Computed values

Al2CTe (I-42d) was studied in DFT (r2SCAN), where its G-modulus equals 60 GPa and its elastic modulus equals 148 GPa.

YCu4Si2 (yttrium copper silicide) (Cmmm) was studied in DFT (r2SCAN), where its unscreened Drude ħω_p equals 6.13 eV, its lowest principal unscreened plasma frequency equals 5.71 eV, its lowest-energy plasmon equals 15.81 eV, its −ε′/ε″ (633 nm) equals 0.17, its solar absorptance of an opaque sample equals 37 % and its visible transmittance T_vis at a film thickness of 10 nm equals 36 %.

SrCa2SnTe4 (strontium calcium tin telluride) (Cm) was studied in DFT (r2SCAN), where its bulk modulus K equals 34 GPa.

the Ta-Ga compound Ta3Ga (Cmcm) was studied in DFT (r2SCAN), where its Ta 5d contribution to N(EF) in states per eV per Ta atom equals 0.44, its Ga 4s contribution to N(EF) in states per eV per Ga atom equals 0.010 and its Ga 4p contribution to N(EF) in states per eV per Ga atom equals 0.10.

The (110) facet of HfZr4N (hafnium zirconium nitride) (P-1) (11.1 Å film) was studied in hybrid DFT (HSE06), where its theoretical VBM–CBM gap equals 0.00 eV.

cubic Cu3TaSe4(100) on cubic CaS(100) was studied in r2SCAN+rVV10 with HSE06 band edges, where its valence band offset ΔEv (positive if lower in the substrate) equals 0.169 eV and its conduction band offset ΔEc (positive if lower in the substrate) equals -0.832 eV.

Within DFT (r2SCAN), KCeF5 (potassium cerium fluoride) (Immm) is found to have a distance to the convex hull of 108 meV/atom, a cohesive energy Ec of 5.01 eV per atom and a crystallographic density Dx of 2.87 g/cc.

BiO6PdTe (P-31c) was studied in DFT (r2SCAN), where its abs(m_spin) on Pd (SOC) equals 0.55 Bohr magnetons.

Within r2SCAN+rVV10, AsKMgSe3 (P2_1/m) is found to have a closest As–Se contact distance of 2.40 angstrom, a closest Mg–Se contact distance of 2.54 angstrom and a closest K–Se contact distance of 3.31 angstrom.

Within r2SCAN+rVV10, BiSbTe4Tl2 (R-3m) is found to have a crystallographic density Dx of 7.63 g/cc, an E_hull (compound itself excluded from the hull) of 1 meV/atom and a cohesive energy Ec of 2.80 eV per atom.

Within r2SCAN, at 300 K with vibrations, Ni2SbTe (P-6m2) is found to have a phonon-corrected volume V at 300 K from the r2SCAN meta-GGA of 17.96 Å³/atom.

Within hybrid DFT (HSE06), Li4MnNbO12W2 (P1) is found to have a bandgap calculated with spin–orbit coupling (SOC) of 2.12 eV.

Within DFT (r2SCAN), GeS2Sc3 (P-3m1) is found to have a G-modulus of 59.3 GPa, an elastic modulus of 146 GPa, a Poisson's coefficient ν of 0.23, a crystallographic density Dx of 3.98 g/cc, a bulk modulus under hydrostatic loading of 89.6 GPa and a universal anisotropy factor AU of 0.42.

Within DFT (r2SCAN), ZrAuB (Cmcm) is found to have an absorptive part of the interband relative permittivity at 0.5 eV of 25, an absorptive part of the interband relative permittivity at 0.75 eV of 19, an absorptive part of the interband relative permittivity at 1 eV of 22, an absorptive part of the interband relative permittivity at 1.25 eV of 21, an absorptive part of the interband relative permittivity at 1.5 eV of 21 and an absorptive part of the interband relative permittivity at 2 eV of 18.

MgCd2HgO4 (R3m) was studied in hybrid DFT (HSE06), where its theoretical VBM–CBM gap equals 0.80 eV.

Within DFT (r2SCAN), LaPtSi2 (lanthanum platinum silicide) (R-3m) is found to have a ρ0λ within the basal plane of 18.05 10⁻¹⁶ Ω m² and a c-axis resistivity–mean free path product of 19.32 10⁻¹⁶ Ω m².

Within hybrid DFT (HSE06), the (001) surface of TcSbO2F8 (P21/c) (ending in half a plane of F over half a plane of F, O, F and TcF2, from the bulk band edges) is found to have a surface ionization potential (IP) of 11.41 eV.

Within DFT (r2SCAN), La3CuO6 (P2/m) (at 600 K) is found to have a lattice contribution to the thermal conductivity parallel to a of 3.2 W/(m·K), a κph ∥ b of 3.3 W/(m·K) and a lattice thermal conductivity along the c axis of 2.9 W/(m·K).

GeHfSi2W2 (Amm2) was studied in MACE-MPA-0 (machine-learned potential) (remark: without LO-TO splitting), where its top zone-centre optical mode equals 362 1/cm.

Ta2Ni9Ir (P-1) was studied in DFT (r2SCAN), where its electric field gradient Vzz at Ta equals 3.55 ×10²¹ V/m², its size of the Ta NMR quadrupolar coupling CQ equals 272 MHz and its position of the highest-frequency peak in the tantalum NQR spectrum equals 53.6 MHz.

Within hybrid DFT (HSE06), a random solid solution of In0.367Al0.633N (P6_3mc) is found to have a bandgap calculated with spin–orbit coupling (SOC) of 3.00 eV and a theoretical bandgap bowing coefficient b of 3.42 eV.

Hf4AlGe (hafnium aluminum germanide) (I422) was studied in DFT (r2SCAN) (remark: metallic, and in good metals electrons carry most of the heat), where its bulk/shear modulus ratio equals 1.52, its longitudinal wave velocity equals 4.62 km/s, its sound velocity vT (shear mode) equals 2.73 km/s, its average speed of sound equals 3.03 km/s, its θD equals 334 K and its κL,min equals 0.77 W/(m·K).

Within rVV10, SnPS3 (R-3) (-2% uniaxial strain along [11-20]) (remark: without LO-TO splitting) is found to have a top zone-centre optical mode of 522 1/cm.

Within DFT (r2SCAN), RuIr5 (P4/mmm) is found to have a D(EF) of 0.87 per eV per atom.

tetragonal Ba2ZnN2(101)/cubic GaAs(111)A, coincidence cell 4 was studied in r2SCAN+rVV10, where its separation work equals 1.32 J/m2, its shortest nearest-neighbour distance across the interface equals 1.96 angstrom and its interface dipole (ID) equals -3.68 eV.

Within DFT (r2SCAN), the Ti-Ni-Al compound TiNi3Al2 (P-3m1) is found to have an unscreened Drude ħω_p of 3.36 eV, a lowest principal unscreened plasma frequency of 3.29 eV, a lowest-energy plasmon of 16.80 eV, a solar absorptance of an opaque sample of 46 %, a visible transmittance T_vis at a film thickness of 10 nm of 27 % and a spectral width of the hyperbolic regime of 0.00 eV.

Within r2SCAN shifted to the HSE06 gap + SOC, Ca3MgTe4 (P4/mmm) is found to have a static refractive index n(0) of 2.52, a high-frequency dielectric constant of 6.34, a refractive index at a wavelength of 589 nm of 2.74, a long-wavelength refractive-index anisotropy of 0.004, an optical birefringence at 589 nm of 0.013 and a photon energy at which the direct absorption coefficient reaches 1 μm⁻¹ of 2.47 eV.

Within DFT (r2SCAN), Au4SnSb (P1) is found to have a second-order elastic constant C24 of -1.7 GPa, a second-order elastic constant C25 of 0.4 GPa, a second-order elastic constant C26 of 0.0 GPa, a second-order elastic constant C34 of 2.6 GPa, a second-order elastic constant C35 of 0.0 GPa and a second-order elastic constant C36 of 0.2 GPa.

Sb2SiTi6 (P-62m) was studied in DFT (r2SCAN), where its electric field gradient Vzz at Si equals -2.40 ×10²¹ V/m², its electric field gradient asymmetry η at the silicon nucleus equals 0.00, its electric field gradient Vzz at Sb equals 4.27 ×10²¹ V/m², its electric field gradient asymmetry η at the antimony nucleus equals 0.00, its size of the Sb NMR quadrupolar coupling CQ equals 56.0 MHz and its position of the highest-frequency peak in the antimony NQR spectrum equals 16.8 MHz.

Within r2SCAN + SOC, electron transport in N2TeTh2 (I4/mmm) is found to have a Seebeck coefficient at 600 K and a carrier concentration of 1e+18 cm⁻³ of -778 μV K⁻¹, a Seebeck coefficient at 600 K and a carrier concentration of 1e+19 cm⁻³ of -580 μV K⁻¹, a Seebeck coefficient at 600 K and a carrier concentration of 1e+20 cm⁻³ of -382 μV K⁻¹ and a Seebeck coefficient at 600 K and a carrier concentration of 1e+21 cm⁻³ of -190 μV K⁻¹.

Within PBEsol+DMFT, CrBiSe2 (chromium bismuth selenide) (R-3m) (on the lattice of CrBiS2) is found to have a long-time d-shell moment in the paramagnet (maximum over sites) of 3.050 Bohr magnetons and a largest instantaneous d-shell magnetic moment of 3.293 Bohr magnetons.

the Sr-Ag-In compound Sr2Ag12In5 (R-3m) was studied in DFT (r2SCAN), where its plasma frequency equals 4.06 eV, its √⟨v_F²⟩ equals 6.93 ×10⁵ m/s, its ρ·λ equals 22.1 ×10⁻¹⁶ Ω m², its smallest principal plasma frequency equals 4.00 eV, its largest principal plasma frequency equals 4.18 eV and its ρ × λ (best axis) equals 21.3 ×10⁻¹⁶ Ω m².